kieserite (MgSO<sub>4</sub>·H<sub>2</sub>O) | HSE06 | ion-clamped dielectric constant 2.34 | refractive index n 1.53 | linear birefringence 0.072 | normal-incidence reflectance below the band gap 0.044 | α<sub>el</sub> 6.56 Å³ per formula unit [experimental value: refractive index = 1.523 (monoclinic, single value listed), size of the birefringence = 0.064 (kieserite, at 589 nm)]
α-bismuth tetratitanate, Al-on-Ti substitution, site 8f at 0.15 0.26 0.02 | r2SCAN with HSE06 band edges | number of singly occupied orbitals in the +2 charge state 1 | number of singly occupied orbitals in the +1 charge state 0.00 | number of singly occupied orbitals in the -1 charge state 0.00
W<sub>5</sub>Si<sub>3</sub>(101) [I4/mcm] grown on LaMg(111) [Pm-3m], fit 2 | r2SCAN+rVV10 | work per unit area to separate the interface into two free surfaces 3.17 J m-2 | shortest film–substrate distance 2.61 Å | work function difference (W<sub>5</sub>Si<sub>3</sub> minus LaMg) 2.08 eV
C2H3O7PU in P21/c | HSE06 | theoretical smallest valence-to-conduction band separation at the same k-point 4.29 eV | theoretical band gap with SOC 4.12 eV | theoretical minimum vertical band gap in the presence of SOC 4.13 eV
LuNiSiN in #129 | PBEsol | mean atomic volume 12.8 Å³ per atom
LaPd<sub>6</sub>Zn in #123 | r2SCAN | wavelength at the reflectance minimum 530 nm | reflectance at the dip minimum 48 %
KBa2BiO5 in Immm, -0.5% biaxial strain in the (010) plane | LAK | mean atomic volume 19.2 Å³ per atom
Y<sub>3</sub>Mg<sub>7</sub>Ru in #194, dilute Zr dopant | r2SCAN (remark: it replaces Y; with a chemical potential of -0.38 eV for the replaced atom) | solution energy E<sub>sol</sub> (elemental solute reference) 0.04 eV
PdNi<sub>2</sub>Al in #123 | LDA | magnetic moment 0.08 μB per atom
rhombohedral LaAlO3 in R-3c, O vacancy | r2SCAN with HSE06 band edges (remark: further charges may be stable) | charge-state transition level (+2/+1) referenced to the VBM 3.50 eV | charge-state transition level (+2/+1) under the CBM 1.81 eV | charge-state transition level (+1/0) referenced to the VBM 3.95 eV | charge-state transition level (+1/0) under the CBM 1.37 eV
Ba<sub>2</sub>Ag<sub>12</sub>Sb<sub>7</sub> in #147 | r2SCAN | E<sub>form</sub> -0.22 eV per atom
BaAl<sub>3</sub>O(BO<sub>3</sub>)<sub>3</sub> in #198 | r2SCAN | mass density 2.91 g/cm³ | cohesive energy (E<sub>coh</sub>) 6.49 eV per atom
Co<sub>4</sub>ZnGa<sub>3</sub> in #229 | r2SCAN | mean atomic volume 11.7 Å³ per atom
amorphous Zr-Bi-Nb-O (cation ratio Zr:Bi:Nb = 50:40:10) | r2SCAN+rVV10 (remark: a learned potential made the glass) | 300 K min. thermal conductivity (Cahill-Pohl) 0.75 W m-1 K-1 | high-temperature minimum thermal conductivity (Cahill model) 0.81 W m-1 K-1 | longitudinal wave velocity 4.17 km s⁻¹ | transverse elastic wave velocity 2.23 km s⁻¹
Ba<sub>2</sub>NiRhSn<sub>4</sub> in #38 | r2SCAN (remark: metallic, and in good metals electrons carry most of the heat) | K/G 2.28 | longitudinal wave velocity 3.54 km s⁻¹ | transverse speed of sound 1.86 km s⁻¹ | average sound speed v<sub>avg</sub> 2.08 km s⁻¹ | Debye temperature T<sub>D</sub> 208 K | glass limit of κ<sub>lat</sub> 0.46 W m-1 K-1
CaLaCuGe<sub>3</sub> in #69 | r2SCAN | mean atomic volume 22.0 Å³ per atom